Computed values

| Formula | Symmetry | Case | Functional | Remark | Work function [eV] | measured |
|---|---|---|---|---|---|---|
| Pt2 Sb1 Y5 | I4/mcm | (110) surface, terminated by half a layer of Y2Sb2, with 2 Y beneath | DFT-r2SCAN | - | 3.11 | - |
| Ca2CoMnN2 | P42/mnm | (112) surface | DFT-r2SCAN | - | 2.80 | - |
| C6 Mo2 Ti3 W1 | C2/m | (100) surface, slab thickness = 4.6 Å | DFT-PBEsol | - | 4.14 | - |
| ordered Zr0.8Ti0.2N | R-3m | (10-17) surface | DFT-r2SCAN | - | 2.75 | - |
| ScMnRh2 | P4/mmm | (001) surface, ending in 2 Rh over ScMn | DFT-r2SCAN | - | 4.23 | - |
| kappa-phase Zr9Mo4B | - | (10-11) surface, Mo-terminated, with Zr beneath | DFT-r2SCAN | - | 3.79 | - |
| ordered Hf0.8Zr0.2S1.6Te0.4 | - | chlorine substitutional on sulfur (site 2 of 4) in a sheet, on 1 of 24 sublattice sites | DFT-r2SCAN | - | 4.93 | - |
| Ga3 Mn2 | P4/mmm | (001) surface | DFT-r2SCAN | - | 4.72 | - |
| ZrRh3B | Pm-3m | (100) surface, ending in ZrRh over Rh2B | DFT-r2SCAN | - | 4.26 | - |
| C3 Hf3 N2 Nb2 | I4/mmm | (001) surface, slab thickness = 11.3 Å | HSEsol | - | 3.60 | - |
| Er1 Pd1 Sn1 | P-62m | (0001) surface, Pd2Sn3-terminated, with Er3Pd beneath | DFT-r2SCAN | - | 4.67 | - |
| Co1 Ni5 | C2/m | (001) surface, Ni-terminated, with Ni and Co beneath | DFT-r2SCAN | - | 4.51 | - |
| Al2 B2 Co3 | Cmmm | (010) surface, Co-terminated, with B beneath | DFT-r2SCAN | - | 4.92 | - |
| C5 S7 Sc12 | P-31m | (2-1-12) surface | DFT-r2SCAN | - | 2.69 | - |
| Pd3 Te4 | C2/m | (20-1) surface, Te-terminated, with Pd beneath | DFT-r2SCAN | - | 4.87 | - |
| L12 MnNi3 | Pm-3m | (311) surface, 4.2 Å film | vdW-DF | - | 4.28 | - |
| Cu2 Hf1 Pd5 | I4/mmm | (100) surface, slab thickness = 10.0 Å | DFT-r2SCAN | - | 4.52 | - |
| Al8 Pd1 Y2 | P4/mmm | (001) surface, Y-terminated, with Al beneath | DFT-r2SCAN | - | 3.05 | - |
| Y3NiSn5 | P-62m | (10-10) surface, 6.6 Å film | DFT (LDA) | - | 3.43 | - |
| pyrite-type silicon diphosphide | - | (110) surface, P-terminated, with Si2P2 beneath | DFT-r2SCAN | - | 4.85 | - |
| Co3 Ru2 | - | (001)-oriented film, approx. thickness: 13 Å, orientation: {110} (parent cubic basis), substitution: Pd for outermost Ru | vdW-DF-C09 | - | 4.55 | - |
| ZrNb2N | P4/nmm | (100) surface, 4.9 Å film | DFT-HSE06 | - | 3.32 | - |
| Mo2N | Pmmn | (100) surface, 4.3 Å film | DFT-PBEsol | - | 4.06 | Mo2N (phase not stated): work function 5.33 eV |
| Al5 Fe1 Ni1 | Cmcm | (110) surface, spin-restricted | DFT-r2SCAN | - | 4.38 | - |
| Ir1 Rh3 Sb4 Sr2 | P-4m2 | (001) surface, terminated by half a layer of Sr, with Rh beneath | DFT-r2SCAN | - | 2.47 | - |
| Bi2 Ga1 O5 | C2/c | (100) surface, terminated by half a layer of O, with O and Bi beneath | DFT-r2SCAN | - | 5.89 | - |
| Co3 Cu1 | R-3m | (11-20) surface, slab thickness = 6.1 Å | DFT-HSE06 | doubtful: the cells may be in different spin or electronic states, so their differences needn't come from the stated change | 4.29 | - |
| PdPb2 | I4/mcm | (100) surface, 10.3 Å film | rev-vdW-DF2 | - | 3.99 | - |
| P1 Ru1 Ti1 | P-62m | (10-10) surface, slab thickness = 16.1 Å | r2SCAN+SOC | - | 3.89 | - |
| Ni3PtSi4 | Pm | (100) surface, ending in Si over 2 Ni | DFT-r2SCAN | - | 4.95 | - |
| Pt4Pd3 | Immm | (010) surface, 7.8 Å film | r2SCAN+SOC | - | 5.43 | - |
| La2 Zn17 | R-3m | (01-12) surface, terminated by 3 Zn, with 2 Zn beneath | DFT-r2SCAN | - | 3.95 | - |